Simulation summary

Within DFT (PBEsol), ZnGePAs in No. 160 is found to have a theoretical band gap of 0.00 eV.